Calculated properties

When B2 AuZn (Pm-3m) is calculated with GGA-PBEsol, the volume of the unit cell (2 atoms) is 30.64 Å³.
We ran r²SCAN+rVV10 on C5H16Cl2O9P2Zn (P-1) and found that its unit-cell volume (70 atoms) is 686.7 Å³.
When HfZr3N2 (P-3m1) is calculated with r²SCAN, the cell volume is 193.6 Å³ and the number of formula units Z is 2.
When BeCdSnO4 (I-4) is calculated with r²SCAN, the cell volume V is 188.2 Å³ and the number of formula units Z is 2.
When CeCoSi (P4/nmm) is calculated with CHGNet 0.3.0 (machine-learned potential), the conventional cell volume is 108.7 Å³ and the number of formula units Z is 2.
We ran SevenNet-l3i5 (machine-learned potential) on Ba2Y4Se3S3 (C2/m) and found that its unit-cell volume is 624.3 Å³ and its number of formula units Z is 2.
When BaMn2N2 (C2/c) is calculated with r²SCAN, the unit cell volume (20 atoms) is 299.0 Å³.
When orthorhombic calcium titanate (Pnma) is calculated with r²SCAN, the conventional cell volume (20 atoms) is 222.8 Å³ and the volume per atom is 11.14 Å³.
When La2Ru2Ga2C (C2/m) is calculated with GGA-PBEsol, the volume of the unit cell (14 atoms) is 267.9 Å³.
We ran rigid-ion Morse (force field) on SnGeO4 (I-4m2) and found that its unit-cell volume is 140.3 Å³ and its number of atoms in the cell is 12.
When KInBr2 (P2_1/m) is calculated with r²SCAN+rVV10, the cell volume V is 265.8 Å³ and the number of atoms in the cell is 8.
We ran GGA-PBEsol on MgLa3Y2 (P4/mmm) and found that its unit cell volume is 191.5 Å³ and its number of formula units Z is 1.